[SG4] NiRh4 (#87): average volume per atom = 12.9 A^3/atom